{"formula": "Cs₂PbBrI₅", "sg": "I4mm", "xc": "PET-OMAD-S (machine-learned potential)", "unit cell volume (18 atoms) [Å³]": 764.0}